PbMgS2 (space group R-3m, no. 166) | r2SCAN | volume of the conventional unit cell (hexagonal axes): 263.9 Å³ | number of formula units Z: 3
PdSn2 (space group Fm-3m, no. 225) | revTPSS | unit-cell volume: 267.9 Å³ | number of atoms in the cell: 12
CsSb2 (space group Fd-3m, no. 227) | PET-OMAD-S (machine-learned potential) | unit cell volume (24 atoms): 787.8 Å³
Sr2InSi (space group Amm2, no. 38) | LDA | volume of the conventional unit cell: 239.0 Å³ | number of formula units Z: 2 | volume per atom: 29.87 Å³
W2AgPt (space group Pmm2, no. 25) | PBE | unit cell volume (Z = 1): 63.86 Å³
Cs3Li3As2 (space group R-3m, no. 166) | PBEsol | unit cell volume (hexagonal axes): 786.3 Å³ | number of atoms in the cell: 24
Ba4SrBi3O12 (space group C2/m, no. 12) | r2SCAN | cell volume: 660.4 Å³ | number of formula units Z: 2 | volume per atom: 16.51 Å³
Sn2VO5 (space group Pc, no. 7) | r²SCAN+U+rVV10 | unit cell volume: 785.3 Å³ | number of atoms in the cell: 64
TiMo2Si3Ge3 (space group C2, no. 5) | r2SCAN | volume of the unit cell (18 atoms): 258.7 Å³ | volume per atom: 14.37 Å³
Hf2GeO6 (space group P-3m1, no. 164) | MACE-MPA-0 (machine-learned potential) | unit cell volume: 93.31 Å³ | number of atoms in the cell: 9
C5H6Cl2GaN (space group P-1, no. 2) | r²SCAN+rVV10 | unit cell volume (Z = 4): 756.6 Å³
HfZrV2O8 (space group C222, no. 21) | CHGNet 0.3.0 (machine-learned potential) | volume of the conventional unit cell: 313.4 Å³ | number of formula units Z: 2
disodium sulfide (Na2S) (space group Fm-3m, no. 225) | LDA | unit cell volume: 261.0 Å³ | number of formula units Z: 4
LaCuZr2O6 (space group P4/mmm, no. 123) | CHGNet 0.3.0 (machine-learned potential) | volume of the conventional unit cell (Z = 1): 142.3 Å³ | volume per atom: 14.23 Å³
Nb2Fe (space group Pmmm, no. 47) | PBEsol | unit cell volume: 181.4 Å³ | number of atoms in the cell: 12
Mg4NiGe (space group P4/nbm, no. 125) | r2SCAN | cell volume V (Z = 6): 679.0 Å³